Computed values

Q: What does PBE+D3(BJ) give for trigonal ZrSnS4 (P-3m1, trigonal)?
A: The unit cell volume (6 atoms) is 132.7 Å³ and the volume per atom is 22.11 Å³.

Q: What does DFT (PBEsol) give for orthorhombic Li3ZnAg3 (Amm2, orthorhombic) (remark: doubtful: it relaxed to a cell whose proportions differ from the given one's by over 8%)?
A: The unit cell volume is 417.5 Å³ and the number of formula units Z is 4.

Q: What does DFT (PBE) give for tetragonal BaNdCr2O6 (P4/mmm, tetragonal)?
A: The unit cell volume is 118.1 Å³ and the number of formula units Z is 1.

Q: What does r²SCAN+rVV10 give for rhombohedral sodium lanthanum disulfide (R-3m, rhombohedral)?
A: The unit cell volume (hexagonal axes, Z = 6) is 613.9 Å³.

Task: estimate the DFT (LDA) result for Al5P2As3 (R3m).
Answer: unit cell volume (hexagonal axes) 649.2 Å³ and number of formula units Z 3

Q: What does DFT (r2SCAN) give for tetragonal BaMgAg (P4/nmm, tetragonal)?
A: The unit cell volume is 191.3 Å³, the number of formula units Z is 2 and the volume per atom is 31.89 Å³.

Task: estimate the r²SCAN+rVV10 result for C4H4Cl6Ga2N2 (P21/c).
Answer: unit cell volume 643.0 Å³ and number of formula units Z 2

Q: What does DFT (PBEsol) give for hexagonal TiNi7 (P-6m2, hexagonal)?
A: The unit cell volume is 86.62 Å³, the number of atoms in the cell is 8 and the volume per atom is 10.83 Å³.

Q: What does MACE-MPA-0 (machine-learned potential) give for orthorhombic MnVP2 (Pmn21, orthorhombic)?
A: The unit cell volume is 101.3 Å³ and the number of atoms in the cell is 8.

Task: estimate the DFT (PBEsol) result for Cr2Pt3 (I4/mmm).
Answer: unit cell volume (10 atoms) 135.1 Å³ and volume per atom 13.51 Å³

Q: What does DFT (PBEsol) give for trigonal Al3AsSb2 (P3m1, trigonal)?
A: The unit cell volume (Z = 1) is 162.9 Å³ and the volume per atom is 27.14 Å³.

Q: What does AM05 give for tetragonal Cs2GeClBr5 (I4mm, tetragonal)?
A: The unit cell volume is 599.4 Å³ and the number of atoms in the cell is 18.

Task: estimate the DFT (r2SCAN) result for GdMgRuB6 (P2/m).
Answer: unit cell volume 183.1 Å³ and number of formula units Z 2

Task: estimate the r²SCAN+rVV10 result for trigonal Li2TcBr6 (P312, trigonal).
Answer: unit cell volume 223.7 Å³ and number of formula units Z 1

Task: estimate the DFT (r2SCAN) result for triclinic RbAuAl2Te4 (P-1, triclinic).
Answer: unit cell volume 325.1 Å³ and number of formula units Z 1

Task: estimate the r²SCAN+rVV10 result for orthorhombic thallium cadmium trichloride (Pnma, orthorhombic).
Answer: unit cell volume 514.6 Å³, number of formula units Z 4 and volume per atom 25.73 Å³